Calculations on K substituting for Ba (KBa) in rhombohedral Ba2SrWO6 (R-3, rhombohedral) with r²SCAN with HSE06 band edges yield a number of unpaired electrons in the +1 charge state of 0.00, a number of unpaired electrons in the 0 charge state of 1 and a number of unpaired electrons in the -1 charge state of 0.00. Calculations on orthorhombic SrCaSc2Sb2O2 (Pmm2, orthorhombic) with MACE-MPA-0 (machine-learned potential) yield a formation energy per atom of -2.1 eV atom⁻¹. Calculations on a neutral Mn monovacancy (VMn) in monoclinic SrMn4O8 (C2/m, monoclinic) (Wyckoff position 4i (0.26, 0, 0.52), Mn-rich limit) with r²SCAN+U yield a total magnetic moment change ΔM of -7 Bohr magnetons. Calculations on vanadium substituting for Be in monoclinic Be2Si2AsP3 (C2, monoclinic) (at the chemical potential limit most favorable to the defect) with r²SCAN with HSE06 band edges (remark: further charges may be stable) yield a defect formation energy E^f for a mid-gap Fermi level of 1.69 eV. With r²SCAN, we obtain for tetragonal Ba2IrO4 (I4/mmm, tetragonal) a bare Drude plasma energy of 2.49 eV, a lowest bare plasma energy over all polarisations of 0.26 eV, a ħω of the lowest plasmon of 1.30 eV, an energy width of the transparent range above the plasmon of 0.79 eV, a solar absorptance αs (opaque) of 74 % and a visible transmittance T_vis at a film thickness of 10 nm of 80 %. With r²SCAN, we obtain for paratellurite (TeO2) a thermal expansion coefficient along the a axis at 300 K of 19.4 ×10⁻⁶ K⁻¹, a linear thermal expansion coefficient αb at 300 K of 19.4 ×10⁻⁶ K⁻¹ and a coefficient of thermal expansion (CTE) in the c direction at 300 K of 7.5 ×10⁻⁶ K⁻¹. In experiments on it, the linear thermal expansion coefficient is 5.5 10⁻⁶/K (paratellurite, single crystal, along c, 293 K) and the linear thermal expansion coefficient is 5.6 10⁻⁶/K (paratellurite, along c, 298 K). Calculations on orthorhombic TiVO4 (C2221, orthorhombic) with r²SCAN+U yield a computed band gap Eg of 0.1 eV. Calculations on the rhombohedral CdSnO3(11-20) surface (R3c, rhombohedral) (5.5 Å thick layer) with PBEsol yield a surface IP of 6.4 eV. With HSE06, we obtain for ZrHf2SSe5 (P3m1) a computed lowest direct band-gap energy E_dir of 1.760 eV. With HSE06+SOC, we obtain for holes in BaTl2 (P63/mmc) a Seebeck coefficient S at T = 900 K and doping concentration 1e+18 cm⁻³ of -37 μV/K, a Seebeck coefficient S at T = 900 K and doping concentration 1e+19 cm⁻³ of -36 μV/K, a Seebeck coefficient S at T = 900 K and doping concentration 1e+20 cm⁻³ of -24 μV/K and a Seebeck coefficient S at T = 900 K and doping concentration 1e+21 cm⁻³ of 25 μV/K. With HSE06, we obtain for YAgS2 (P-421m) a computed band gap Eg of 2.2 eV. With r²SCAN+rVV10, we obtain for triclinic Na2AgCeCl8 (P-1, triclinic) a dNN(Ag–Cl) of 2.42 angstrom, a dNN(Ce–Cl) of 2.59 angstrom and a dNN(Na–Cl) of 2.71 angstrom.